{"formula": "ordered Hg0.25Zn0.75S", "sg": "Pmn21", "xc": "GW (G0W0 from r2SCAN)", "calculated VBM–CBM gap [eV]": 2.65}